Formula; Symmetry; Case; Functional; Remark; Result
VCrPd4 intermetallic; #123; -; r²SCAN; -; "volume scaling exponent of the magnetic moment 1.07; incompressibility K 175 GPa"
lanthanum titanium oxide La2Ti2O7; #12; hole transport; r2SCAN+SOC; -; "S (900 K, doping 1e+18 cm⁻³) 844 μV/K; S (900 K, doping 1e+19 cm⁻³) 645 μV/K; S (900 K, doping 1e+20 cm⁻³) 447 μV/K; S (900 K, doping 1e+21 cm⁻³) 252 μV/K"
holmium indium nitride Ho3InN; #221; -; r2SCAN, from the optical spectrum; -; ħω_p (Drude) 3.31 eV
Co2Fe0.25Mn0.75Al; #225; configurationally random alloy; r²SCAN; -; "mixing energy per atom (ΔE_mix) -1.6 meV atom⁻¹; Ω (regular solution model) -0.034 eV per shared site; total spin moment per atom 1.10 Bohr magnetons per atom; D_calc 7.32 g/cm3; volume in excess of the Vegard's law prediction 0.0 %"
sodium actinium fluoride NaAcF4; #123; -; r²SCAN; -; "electric field gradient V_zz at F -0.55 ×10²¹ V/m²; asymmetry parameter η of the F EFG tensor 0.94"
CdSnSbP; Cc; Nb on Sn's site, in the growth that favours it most; r2SCAN+rVV10 with HSE06 band edges; -; "defect formation energy at the valence band maximum (q = +1) 2.52 eV; defect formation energy at the valence band maximum (q = 0) 2.64 eV; defect formation energy at the valence band maximum (q = -1) 3.28 eV; defect formation energy at the valence band maximum (q = -2) 4.71 eV"
ZnGaAlSO3; P1; -; PBEsol; -; total (electronic + ionic) dielectric constant 7.8
InNb6Te3Se5; #174; -; r²SCAN; -; DOS at E_F with SOC 0.29 per eV per atom
cesium manganese sulfide Cs2MnS2; #72; -; r2SCAN+rVV10; -; "electric field gradient V_zz at Cs -5.07 ×10²¹ V/m²; asymmetry parameter η of the Cs EFG tensor 0.04; Cs quadrupolar coupling constant C_Q (absolute value) 0.421 MHz; highest nuclear quadrupole resonance frequency of cesium 0.090 MHz; electric field gradient V_zz at Mn -2.21 ×10²¹ V/m²; asymmetry parameter η of the Mn EFG tensor 0.10"
magnesium antimonide MgSb2; #33; -; HSE06; -; calculated energy band gap 1.51 eV
orthorhombic PbZrO3(001) on an orthorhombic SrZrO3(010) substrate; -; -; r2SCAN+rVV10; -; "work of separation (WoS) 2.78 J/m²; shortest distance across the interface 2.07 angstrom; potential step due to the interface dipole 1.68 eV"
Ca5Ga2Al3Sn intermetallic; #187; -; r²SCAN; -; "real part of the dielectric function at 633 nm -0.45; imaginary part of the dielectric function at 633 nm 20"
WMoCr; I4mm; -; r²SCAN; -; "⟨q_Bader⟩(W) -0.22 e; ⟨q_Bader⟩(Mo) -0.04 e; ⟨q_Bader⟩(Cr) 0.26 e"
magnesium indium carbide Mg2InC; #8; -; r²SCAN; -; "D_calc 3.77 g/cm3; energy above the lowest-energy combination of other phases 48 meV atom⁻¹; cohesive energy 3.41 eV/atom; DOS at E_F 0.28 per eV per atom"
RuIn3 intermetallic; #136; -; r²SCAN; -; "vibrational free energy at 50 K 24 meV atom⁻¹; vibrational free energy at 100 K 18 meV atom⁻¹; vibrational free energy at 200 K -6 meV atom⁻¹; vibrational free energy at 298 K -42 meV atom⁻¹; vibrational free energy at 600 K -195 meV atom⁻¹; vibrational free energy at 1000 K -457 meV atom⁻¹"
PbSi6C; #156; -; PET-OMat-S (machine-learned potential); -; lowest Γ-point phonon frequency excluding acoustic modes (imaginary reported as negative) 36.49 cm⁻¹
Sr2InBi5; Cmmm; -; rVV10; -; "aggregate shear-wave velocity V_S 1.054 km/s; elastic Debye temperature θ_D 110.8 K"
PtCu3 intermetallic; #166; -; r²SCAN; -; lowest Γ-point phonon frequency excluding acoustic modes (imaginary reported as negative) 66.39 cm⁻¹
Mg6Ni16As7; Fm-3m; -; r²SCAN; -; "⟨q_Bader⟩(Mg) 1.59 e; ⟨q_Bader⟩(Ni) -0.33 e; ⟨q_Bader⟩(As) -0.60 e"
yttrium zinc germanide Y3Zn3Ge; #44; -; r²SCAN; -; net spin moment 0.00 Bohr magnetons per atom
Nb3Ru4Zn intermetallic; #139; -; r²SCAN; -; "electric field gradient V_zz at Ru 1.56 ×10²¹ V/m²; asymmetry parameter η of the Ru EFG tensor 0.25; Ru quadrupolar coupling constant C_Q (absolute value) 17.3 MHz; highest nuclear quadrupole resonance frequency of ruthenium 5.13 MHz; electric field gradient V_zz at Zn -0.13 ×10²¹ V/m²; asymmetry parameter η of the Zn EFG tensor 0.00"
CaGeO3; I41/a; -; HSE06; -; calculated energy band gap 4.62 eV
C18H16CdN14O2; #2; -; r2SCAN+rVV10; -; "number of 4d electrons per cadmium atom in filled states 10; VBM-referenced center of mass of the occupied Cd 4d partial DOS -6.38 eV; number of 2p electrons per carbon atom in filled states 2.7; VBM-referenced center of mass of the occupied C 2p partial DOS -4.99 eV; number of 2p electrons per oxygen atom in filled states 5.1; VBM-referenced center of mass of the occupied O 2p partial DOS -3.98 eV"
film of half-Heusler NbFeSb(100) on orthorhombic RuP2(101); -; -; r2SCAN+rVV10 with HSE06 band edges; -; "ΔE_v (NbFeSb relative to RuP2) -0.42 eV; ΔE_c (NbFeSb relative to RuP2) -0.21 eV"
(NH4)2Ni(H2P2O7)2·2H2O; #2; -; r2SCAN+U+rVV10; -; "formation energy relative to the convex hull 0.0 meV atom⁻¹; D_calc 2.28 g/cm3"
BaSO4; #62; native O interstitial (O_i); r2SCAN with HSE06 band edges; -; "(1+/2+) double donor level below the conduction band 7.80 eV; (0/1+) donor level above the valence band 1.40 eV; (0/1+) donor level below the conduction band 6.72 eV; (1-/0) acceptor level above the valence band 3.13 eV; (1-/0) acceptor level below the conduction band 4.99 eV"
Ti4CoZn intermetallic; #123; -; r²SCAN; -; "unscreened Drude plasma frequency ħω_p 3.19 eV; lowest unscreened intraband plasma energy over electric-field directions 1.65 eV; lowest plasmon frequency 16.20 eV; solar absorptance of an opaque sample 42 %; daylight transmittance of a 10 nm film 18 %; width of the hyperbolic region 0.00 eV"
Ca2LaPd2; P21/m; -; r²SCAN; -; density of electronic states at ε_F 0.57 per eV per atom
GaSeS; #1; -; r²SCAN; -; electron effective mass 0.30 m_0
Zr4GeC2Bi; P-6m2; -; r²SCAN; -; "elastic stiffness C11 228 GPa; elastic stiffness C12 91.7 GPa; elastic stiffness C13 89.5 GPa; elastic stiffness C33 229 GPa; elastic stiffness C44 86.6 GPa"
Ag2CdSnTe3S; #8; -; r2SCAN+SOC; The undoped crystal's own electrons and holes change the coefficient by 10 μV/K or more up to 10¹⁸ per cm³ at 300 K, up to 10¹⁹ at 600 K and up to 10²⁰ at 900 K, and the second set's often at heavier doping and lower temperature too. Those values, of which some even have their sign reversed, hang on the gap, and on giving electrons and holes the same relaxation time. r2SCAN usually makes a gap too narrow. HSE06 gives these bands a gap of 0.57 eV; "intrinsic S at room temperature -164 μV/K; intrinsic S at 600 K -108 μV/K; intrinsic S at 900 K -85 μV/K"
zirconium vanadium nitride ZrVN; #156; -; LDA; -; atomic volume 12.8 Å³ per atom